Simulation summary

HSE06 gives the random-alloy phase of ZnSi(As1−xPx)2 (x = 0.1095) (#122) a band gap from the valence band maximum to the conduction band edge near k = (0.07, 0, 1) of 1.94 eV and an energy gap to the conduction band edge at the zone-boundary point k = (0.5, 0.5, 0) of 2.08 eV. HSE06 predicts that the random-alloy phase of Cu2ZnSn0.75Ge0.25S4 (#82) has an energy gap to the conduction band edge at the zone-boundary point k = (0.5, 0.5, 0) of 1.79 eV.